triclinic U3O6F (space group P-1) by r2SCAN -> volume 12.4 Å³/atom